Computed values

According to AMSET (on r2SCAN's bands), PbSn6GeS8 (space group No. 6) has an electron mobility (μe) of the cell's absorber of 142.9 cm²/Vs and a μh in the photovoltaic cell of 31.3 cm²/Vs.